Cu3Au-type NbIr3
functional: PBEsol
frequency of the lowest Γ-point optical mode (negative values denote imaginary frequencies): 140.0 cm^-1
average linear thermal expansion coefficient at 300 K: 5.948 ppm/K
thermodynamic Grüneisen parameter γ_th at 300 K: 2.288
isobaric heat capacity C_p at T = 300 K: 97.08 J/(mol K)
standard entropy at 298.15 K: 131.84 J/(mol K)

Ti5Sn in Cmmm, No. 65
functional: PBEsol+DMFT
Sommerfeld constant: 17.184 mJ/(mol K²)